Simulation summary

Crystal, Space group, System, Method, Result
monoclinic SrNi3ZnAl, "P2/m, No. 10", -, r2SCAN, "density of states within about 0.2 eV of the Fermi level 0.548 states/eV per atom; Drude plasma energy (mean over directions) 4.322 eV; resistivity times mean free path, ρλ (mean over directions) 12.88 10⁻¹⁶ Ω m²"
Mg2LaSi2, P4/mmm, -, WC, density of states within about 0.2 eV of the Fermi level 0.327 states/eV per atom
orthorhombic CaLa2Ni2, "Cmmm, No. 65", -, r2SCAN+rVV10, density of states within about 0.2 eV of the Fermi level 0.846 states/eV per atom
tetragonal LaRh2AsP, "I4mm, No. 107", -, r2SCAN, "density of states within about 0.2 eV of the Fermi level 0.748 states/eV per atom; Drude plasma energy (mean over directions) 3.948 eV; Drude plasma energy (in the basal plane) 3.649 eV; Drude plasma energy (along c) 4.485 eV; resistivity times mean free path, ρλ (mean over directions) 13.13 10⁻¹⁶ Ω m²; resistivity times mean free path, ρλ (in the basal plane) 13.77 10⁻¹⁶ Ω m²"
monoclinic In3AsSb2, "Cm, No. 8", +1.6% uniaxial strain along [010], PBEsol, density of states within about 0.2 eV of the Fermi level 0.402 states/eV per atom
tetragonal YRh2AlGe, "P4/nmm, No. 129", -, PBEsol, density of states within about 0.2 eV of the Fermi level 0.558 states/eV per atom
Ti2N, P-3m1, +2.4% shear strain between [11-20] and [1-100], MS-B86bl, density of states within about 0.2 eV of the Fermi level 0.948 states/eV per atom; mean Fermi velocity 2.352 10⁵ m/s; energy relative to the unstrained cell 3.296 meV/atom; shear stress 3.610 GPa
VRuCoSi3, R3m, +1% biaxial strain in the (0001) plane, WC, density of states within about 0.2 eV of the Fermi level 0.756 states/eV per atom
trigonal Hf2VC3, "P-3m1, No. 164", -, HSE06, density of states within about 0.2 eV of the Fermi level 0.254 states/eV per atom
Hf3V, Cmcm, -, vdW-DF2, density of states within about 0.2 eV of the Fermi level 1.236 states/eV per atom
hexagonal Zr3RhNi2Ga3 (10-10) surface, "P-62m, No. 189", 6.0 Å film, r2SCAN, density of states within about 0.2 eV of the Fermi level 1.101 states/eV per atom
CaZn2Ga, R-3m, -, PBEsol, density of states within about 0.2 eV of the Fermi level 0.440 states/eV per atom; shear modulus (Hill average) 24.40 GPa; Young's modulus (Hill average) 63.01 GPa; elastic constant C11 116.9 GPa; elastic constant C12 38.77 GPa; elastic constant C13 27.45 GPa
MgLa3O, Pm-3m, +1% uniaxial strain along [001], HSE06, density of states within about 0.2 eV of the Fermi level 0.555 states/eV per atom
NbTa2, Fd-3m, -, PBEsol, density of states within about 0.2 eV of the Fermi level 1.219 states/eV per atom; shear modulus (Hill average) 54.15 GPa; Young's modulus (Hill average) 148.8 GPa; elastic constant C11 268.0 GPa; elastic constant C12 159.9 GPa; elastic constant C44 54.23 GPa
trigonal TiNi2As2, "P-3m1, No. 164", -, vdW-DF3-opt2, density of states within about 0.2 eV of the Fermi level 0.785 states/eV per atom
rhombohedral BaNi3, "R-3m, No. 166", +2% uniaxial strain along [0001], HSE06, "density of states within about 0.2 eV of the Fermi level 0.563 states/eV per atom; mean Fermi velocity 4.663 10⁵ m/s; energy relative to the unstrained cell 2.829 meV/atom; uniaxial stress, positive in tension 2.440 GPa"